## tantalum niobium boride TaNb2B6 in P6/mmm, (10-10)-oriented surface, terminated by half a layer of TaNb2 over 3 B
DFT-r2SCAN results
outward relaxation of surface Nb atoms relative to the slab center: -0.22 Å
outward relaxation of surface Ta atoms relative to the slab center: -0.23 Å

## intermetallic Hf2PdAl3 in R-3m
OFR2 results
E_form: -0.65 eV per atom

## kesterite-type Cu2MgSnSe4
DFT-HSE06 results
mean atomic volume: 24.3 Å³ per atom

## Cs2CdFe(CN)6 in Fm-3m
DFT-r2SCAN results
5p orbital population per Cs atom (occupied states): 6.0
occupied Cs 5p band center relative to the valence band maximum: -7.89 eV
4d orbital population per Cd atom (occupied states): 9.9
occupied Cd 4d band center relative to the valence band maximum: -6.78 eV
3d orbital population per Fe atom (occupied states): 6.8
occupied Fe 3d band center relative to the valence band maximum: -1.41 eV

## CrCu/amorphous HfO2
r²SCAN with HSE06 band edges results
remark: a learned potential made the glass; doubtful
p-SBH: 3.927 eV

## MgSb2Te4 in R-3m
r²SCAN+rVV10 results
remark: without LO-TO splitting
ω_max(Γ): 221 cm-1

## orthorhombic BiTi8O7 (010) with a cubic BaMoO3 (100) overlayer
r²SCAN+rVV10 results
work of separation: 1.73 J m-2
minimum distance across the interface d_min: 1.95 Å
contact potential difference V_CPD: -0.07 eV

## intermetallic Sr2Rh3Ga5 in Ibam
DFT-r2SCAN results
reflectance (λ = 450 nm): 49 %
reflectance (λ = 550 nm): 55 %
reflectance (λ = 633 nm): 60 %
reflectance (λ = 650 nm): 61 %

## cesium sodium gallium bromide Cs2NaGaBr6 in Fm-3m
DFT-PBEsol results
remark: without LO-TO splitting
ω_max(Γ): 185 cm-1

## scandium magnesium oxide Sc6Mg3O in R-3m
DFT-r2SCAN results
remark: the magnetic order is undecided
largest atom-resolved magnetic moment: 0.30 μB
saturation magnetization: 0.24 T
spin polarization ratio at the Fermi energy (absolute value): 14 %
E(lowest non-FM order) − E(FM): 4 meV per magnetic atom

## Bi6ZnP2O14F2 in C2/c
DFT-r2SCAN results
mean Bader atomic volume of bismuth: 19.7 Å^3
mean Bader atomic volume of zinc: 9.8 Å^3
mean Bader atomic volume of phosphorus: 2.9 Å^3
mean Bader atomic volume of oxygen: 14.6 Å^3
mean Bader atomic volume of fluorine: 16.3 Å^3

## TlBi4F13 in I-4
DFT-r2SCAN results
E_form: -2.54 eV per atom

## K2RuCl2F4 in C2/m
DFT-r2SCAN results
magnetic moment: 0.00 μB/atom

## In5Ga2P5As2 in R3m, at p = 3 GPa
PET-OMat-S (machine-learned potential) results
wavenumber of the lowest-lying optical phonon at the Brillouin zone centre (negative if imaginary): 28.36 cm-1

## SrYAgSe2S in Cmcm
r²SCAN + SOC results
Seebeck coefficient S (undoped, DOS scattering, 900 K): -556 μV K⁻¹

## CsK2Sc(PO4)2 in P-3m1, electrons
HSE06 + SOC results
max. power factor/τ (T = 300 K): 4.6 ×10¹⁰ W/(m K² s)
max. power factor/τ (T = 600 K): 14 ×10¹⁰ W/(m K² s)
max. power factor/τ (T = 900 K): 26 ×10¹⁰ W/(m K² s)